First-principles data

| Formula | Space group | System | Theory | Remark | Result | measured |
|---|---|---|---|---|---|---|
| Ba₂OTe | P4/nmm | - | r²SCAN+rVV10 | - | average vibrational frequency of the barium atoms 90 cm-1; average vibrational frequency of the oxygen atoms 284 cm-1; average vibrational frequency of the tellurium atoms 77 cm-1 | - |
| TlAgCa₂Br₆ | R3 | - | r²SCAN+SOC | - | spin-splitting energy ΔE (VB) 60 meV; SOC-induced conduction-band spin splitting 7 meV; k-linear conduction-band spin-splitting coefficient 0.18 eV Å | - |
| MnVSbO₆ | Pbcn | at 600 K | r²SCAN+U | - | phonon thermal conductivity (κ_ph) 3.9 W/(m K); lattice contribution to thermal conductivity in the isotopically pure limit 4.0 W/(m K); κ_lat (grain size 100 nm) 3.2 W/(m K); lattice thermal diffusivity (D_lat) 1.1 mm²/s; volumetric heat capacity at constant volume 3.43 MJ/(m³ K); anharmonic phonon line width in % of frequency (heat-capacity-weighted average) 2.8 | - |
| BaNp₂F₁₁ | Ima2 | - | r²SCAN+U | - | hull distance 11 meV/atom; mass density 4.91 g/cm^3 | - |
| NbSeSBr₂ | P1̄ | - | r²SCAN+rVV10 | - | principal component of the electric field gradient at the sulfur site 18.2 ×10²¹ V/m²; electric field gradient asymmetry η at the sulfur nucleus 0.13; modulus of the sulfur nuclear quadrupole coupling e²Qq/h 30.5 MHz; max. NQR freq. (S) 15.3 MHz | - |
| BaZn₄Ge₃ | P4/mmm | - | r²SCAN | - | average interband dielectric loss factor ε″ over the 800–2500 nm band 29 | - |
| a-Hf-Sr-O-N (cation ratio Hf:Sr = 83:17, N/(N+O) = 0.43) | - | - | r²SCAN+rVV10 | a learned potential made the glass | ρ 8.819 g/cm^3; modulus of elasticity 132.383 GPa; average cation coordination number 5.838; average bond distance 2.216 Å; E_form -2.774 eV per atom | - |
| LiCuGa₂Se₄ | I4̄2m | +0.5% uniaxial strain along [100] | PBEsol | - | lowest zone-center optical phonon frequency (negative if imaginary) 66.22 cm-1 | - |
| CuGaGeTe4 | I-4 | - | r²SCAN+rVV10 | - | DOS-weighted average of E − E_VBM over occupied Ge 4s states -9.57 eV; Ge 4p electron count per atom (filled states) 2.5; Te 5s electron count per atom (filled states) 1.8; DOS-weighted average of E − E_VBM over occupied Te 5s states -11.40 eV; Te 5p electron count per atom (filled states) 4.3; DOS-weighted average of E − E_VBM over occupied Te 5p states -2.97 eV | - |
| cubic double perovskite barium magnesium tungstate | - | tungsten-site niobium | r²SCAN with HSE06 band edges | - | zero-phonon line for electron capture in charge state 0 3.35 eV; lattice reorganization energy λ (e⁻ capture, initial q = 0) 0.97 eV; mean phonon energy ħω for electron capture at q = 0 52 meV; lower limit on the Huang–Rhys factor for electron capture by a center of charge 0 18.7; configuration-coordinate crossing-point barrier for electron capture by the 0 charge state 1.47 eV; luminescence band maximum for radiative capture of an electron by the defect with charge 0 2.39 eV | - |
| MgZnSi₂P₄ | I4̄ | - | HSE06 | - | computed direct band gap 2.01 eV; computed band gap including spin-orbit coupling 2.00 eV | - |
| Ca₂Bi₂O₅ | P1̄ | - | r²SCAN | - | static k value 21.1 | - |
| Na₂RhH₅ | Pnma | - | r²SCAN | - | hull distance 3 meV/atom; crystal binding energy relative to isolated atoms 2.77 eV per atom; mass density 3.16 g/cm^3 | - |
| KTlAsSe3 | Pmmn | - | r²SCAN+rVV10 | - | real part of the dielectric function at 633 nm 6.7; imaginary permittivity ε″ at 633 nm 2.2 | - |
| Cs₂Ag₂CdCl₆ | R3̄m | - | r²SCAN+rVV10 | - | E(VB) − E(VB−1) 0.00 eV | - |
| CoPt7 | I4/mmm | +1.6% biaxial strain in the (001) plane | PBEsol+DMFT | - | maximum long-time d-shell magnetic moment in the paramagnetic phase 1.788 μ_B; max. instantaneous d moment 1.987 μ_B | - |
| P213 CoSi(100) on Fm-3m LiI(100) | - | - | r²SCAN+rVV10 | this method failed a lab check: work of separation | work of interfacial separation 0.71 J/m² | - |
| Rb₃Sn₂I₅Br₂ | I4/mmm | - | r²SCAN+rVV10 | - | DOS-weighted average of E − E_VBM over occupied I 5p states -2.97 eV; Br 4p electron count per atom (filled states) 5.6; DOS-weighted average of E − E_VBM over occupied Br 4p states -3.00 eV | - |
| Fe₄Pd₁₅Ag | P4/mmm | - | r²SCAN | - | free-carrier plasma frequency 5.16 eV; Fermi velocity v_F (rms) 4.90 ×10⁵ m/s; ρ_0λ product 12.2 ×10⁻¹⁶ Ω m²; ħω_p,min 4.98 eV; ω_p,max 5.24 eV; resistivity scaling figure of merit ρλ for the best axis 11.2 ×10⁻¹⁶ Ω m² | - |
| Y5Si3 | P63/mcm | - | r²SCAN | - | resistivity × MFP, worst axis 48.2 ×10⁻¹⁶ Ω m² | - |
| defect stannite HgIn₂Te₄ | - | - | BLYP | - | incompressibility 17 GPa | bulk modulus 29.9 GPa (defect stannite, single crystal, 77 K, ultrasonic) |
| Ni5GeB | P4/mmm | - | r²SCAN | - | real part of the dielectric function at 633 nm -4.4; imaginary permittivity ε″ at 633 nm 25 | - |
| MnSn₂S₄ | Imma | - | r²SCAN | - | Mn-3d N(E_F) per eV per Mn atom 0.36; Sn-5s N(E_F) per eV per Sn atom 0.26; Sn-5p N(E_F) per eV per Sn atom 0.060; S-3p N(E_F) per eV per S atom 0.34 | - |
| Cu₁₂Sb₄S₁₃ tetrahedrite | - | Mössbauer signal from 121Sb nuclei | r²SCAN | - | Sb isomer shift relative to InSb -3.37 mm/s; quadrupole coupling eQV_zz at the Sb site 10.37 mm/s; principal component of the electric field gradient at the antimony site -23.6 ×10²¹ V/m²; electric field gradient asymmetry η at the antimony nucleus 0.00 | - |